DFT results

| Crystal | Symmetry | Method | Unit cell volume (hexagonal axes) [Å³] | Number of atoms in the cell | Volume per atom [Å³] |
|---|---|---|---|---|---|
| Ge₄SSe₃ | R3̄m, rhombohedral | PET-OMat-S (machine-learned potential) | 529.7 | 24 | 22.07 |